Compound	Theory	Valence offset (film less substrate) [eV]	Conduction offset (film less substrate) [eV]
tetragonal AgTcO4(001) deposited on 4H SiC(11-20)	r2SCAN+rVV10 with HSE06 band edges	-1.55	-2.17
trigonal BaMg2As2(10-11) deposited on cubic C(111)	r2SCAN+rVV10 with HSE06 band edges	0.38	-3.35
P-62m CaP(10-10) on P31c Si3N4(10-10)	r2SCAN+rVV10 with HSE06 band edges	1.54	-3.58
cubic K2Se(110) deposited on tetragonal CuInS2(110)	r2SCAN+rVV10 with HSE06 band edges	-1.04	0.735
cubic NaF(100) deposited on cubic NaBr(100)	r2SCAN+rVV10 with HSE06 band edges	-2.02	1.48
cubic ZnS(110) deposited on cubic BeSe(110)	r2SCAN+rVV10 with HSE06 band edges	-0.540	-0.471
hexagonal CdSe(10-10) deposited on cubic BaTe(100)	r2SCAN+rVV10 with HSE06 band edges	-0.516	-1.10
cubic Na2S(110) deposited on cubic ZrOS(110)	r2SCAN+rVV10 with HSE06 band edges	0.121	0.225